DFT results

Calculations on titanium diselenide (space group P4_2/mnm) with HSE06 yield a cell volume V of 135.1 Å³ and a number of formula units Z of 2.
With r2SCAN, we obtain for MgGa2O2 (space group C2/m) a volume of the unit cell (Z = 4) of 319.0 Å³.
With PET-OMAD-S (machine-learned potential), we obtain for magnesium cyanamide (space group C2/m) a unit cell volume of 86.75 Å³ and a number of formula units Z of 2.
Calculations on Bi3SbS6 (space group R-3m) with optB86b-vdW yield a conventional cell volume (hexagonal axes, Z = 6) of 1536 Å³.
With r2SCAN+D3(BJ)-ATM+SOC, we obtain for Rb2ScInI2Br4 (space group P-1) a unit cell volume of 384.1 Å³ and a number of formula units Z of 1.
Calculations on Cs2Pd3Se4 (space group Fmmm) with r2SCAN yield a cell volume (36 atoms) of 1066 Å³.
Calculations on MnBe2 (space group P6_3/mmc) with r2SCAN yield a unit-cell volume (Z = 4) of 112.2 Å³.
Calculations on Ho2Cu(SO4)2(TeO3)2 (space group P-1) with r2SCAN yield a volume of the unit cell of 277.0 Å³ and a number of formula units Z of 1.
With r2SCAN, we obtain for KHoTi2O6 (space group Pmn2_1) a unit cell volume of 227.8 Å³ and a number of atoms in the cell of 20.
Calculations on MgPd5 (space group P-62m) with r2SCAN+rVV10 yield a volume of the unit cell of 89.55 Å³ and a number of atoms in the cell of 6.
With MACE-MPA-0 (machine-learned potential), we obtain for MoIrNi (space group P21/m) a volume of the unit cell (6 atoms) of 81.86 Å³.
Calculations on LaRu2CP (space group Cmcm) with SevenNet-0 (machine-learned potential) yield a volume of the unit cell of 316.0 Å³, a number of formula units Z of 4 and a volume per atom of 15.80 Å³.
With r2SCAN, we obtain for BaAl2HfO6 (space group C2) a volume of the unit cell (Z = 4) of 580.0 Å³.
Calculations on Na3AuN4 (space group P4/mmm) with r2SCAN yield a unit cell volume (Z = 1) of 113.6 Å³.
With r2SCAN+rVV10, we obtain for U3CuSb5 (space group P6_3/mcm) a unit-cell volume of 444.6 Å³ and a number of atoms in the cell of 18.
Calculations on Rh (space group Fm-3m) with PBE yield a cell volume of 56.62 Å³ and a number of atoms in the cell of 4.
Calculations on Ba3Ta2O8 (space group R-3m) with r2SCAN yield a volume of the conventional unit cell (hexagonal axes, 39 atoms) of 681.9 Å³.
With PBEsol, we obtain for Al3BNAs2P (space group Cm) (remark: doubtful: it relaxed to a cell whose proportions differ from the given one's by over 8%) a unit cell volume of 264.5 Å³ and a number of atoms in the cell of 16.
Calculations on Y2ZnAl (space group Imm2) with vdW-DF3-opt1 yield a cell volume of 178.1 Å³, a number of atoms in the cell of 8 and a volume per atom of 22.26 Å³.
Calculations on Cu2AgSb (space group P4/mmm) with MS0 yield a cell volume V of 62.09 Å³, a number of atoms in the cell of 4 and a volume per atom of 15.52 Å³.
Calculations on Mg3ScNi4 (space group P4/mmm) with PBEsol yield a cell volume V (8 atoms) of 112.6 Å³ and a volume per atom of 14.07 Å³.
With PBE, we obtain for MnCoNi (space group P3m1) a volume of the conventional unit cell of 33.81 Å³, a number of formula units Z of 1 and a volume per atom of 11.27 Å³.
With r2SCAN, we obtain for BaPd12Si6 (space group R-3m) a unit cell volume (hexagonal axes, Z = 3) of 935.4 Å³.
With rigid-ion Morse (force field), we obtain for MgZrO3 (space group Pnma) a cell volume V (Z = 4) of 232.1 Å³ and a volume per atom of 11.60 Å³.
Calculations on Zr3WOs3 (space group R-3) with r2SCAN yield a unit cell volume (hexagonal axes, Z = 6) of 724.9 Å³.
With r2SCAN+rVV10, we obtain for Al2BiAs (space group I-42d) a unit cell volume of 429.4 Å³ and a number of formula units Z of 4.
Calculations on Ca12Si3GeO4 (space group Pmm2) with SevenNet-0+D3(BJ) (machine-learned potential) yield a conventional cell volume of 407.4 Å³, a number of formula units Z of 1 and a volume per atom of 20.37 Å³.
Calculations on Bi3SbS3Te3 (space group R3m) with PBE+D3(BJ) yield a volume of the unit cell (hexagonal axes) of 861.0 Å³ and a number of formula units Z of 3.
Calculations on Zr5CrSb2 (space group I4/mcm) with r2SCAN yield a volume of the conventional unit cell of 692.8 Å³, a number of formula units Z of 4 and a volume per atom of 21.65 Å³.
Calculations on ordered Si0.25Ge0.75 (space group I-42d) with r2SCAN yield a unit cell volume of 352.6 Å³ and a number of atoms in the cell of 16.
Calculations on EuGa3Al (space group I4mm) with PBE yield a unit-cell volume (10 atoms) of 209.1 Å³.
Calculations on Rb2Li2SeTe (space group P4mm) with PET-OMat-S (machine-learned potential) yield a cell volume V of 180.6 Å³ and a number of formula units Z of 1.